Calculated properties

IrCuAu [P4/nmm]
functional: DFT-r2SCAN
smallest iridium–iridium separation d_min: 2.64 Å
nearest-neighbour Ir–Cu distance: 2.66 Å
nearest-neighbour Cu–Au distance: 2.72 Å

P-3m1 Ag2F (10-10)/I4/mmm SnF4 (001) interface
functional: r2SCAN+rVV10 with HSE06 band edges
remark: this method failed a lab check: a barrier's change between two metals on one substrate
Schottky barrier to the conduction band: -0.0118 eV
Schottky barrier to the valence band: 5.56 eV